With r2SCAN, we obtain for HfO2 [P21/m, #11] a cell volume (Z = 2) of 69.48 Å³.
With GAM, we obtain for Li4Cd5 [I4/mmm, #139] a cell volume V of 383.3 Å³ and a number of formula units Z of 2.
Calculations on V3HfC2N2 [Pmmm, #47] with r2SCAN yield a unit-cell volume of 78.12 Å³ and a number of atoms in the cell of 8.
With PBE+U, we obtain for ZrSi3O8 [P3m1, #156] a unit cell volume of 245.4 Å³ and a number of atoms in the cell of 12.
Calculations on cubic double perovskite WMgBa2O6 with MS2 yield a cell volume of 529.2 Å³ and a number of formula units Z of 4.
Calculations on Ru4LaCaGe4 [P4/mmm, #123] with PBEsol yield a conventional cell volume of 180.6 Å³, a number of formula units Z of 1 and a volume per atom of 18.06 Å³.
Calculations on VTa4Ca4CsO16 [P21/c, #14] with r2SCAN yield a volume of the unit cell (Z = 2) of 691.1 Å³ and a volume per atom of 13.29 Å³.
With r2SCAN, we obtain for Bi8Sn2CuCo9Zr10 [P-4, #81] a cell volume V (Z = 1) of 590.7 Å³.
With PBEsol, we obtain for AlGaP2 [Cm, #8] a conventional cell volume of 486.9 Å³ and a number of formula units Z of 6.
With PET-OMat-S (machine-learned potential), we obtain for fluorite CdF2 a cell volume (12 atoms) of 165.6 Å³ and a volume per atom of 13.80 Å³.
With PET-OMat-S (machine-learned potential), we obtain for ZnNiCo2N [P4/mmm, #123] a conventional cell volume (Z = 1) of 52.67 Å³.
With r2SCAN, we obtain for ZnBeSi2As4 [P2221, #17] a cell volume V (16 atoms) of 323.5 Å³.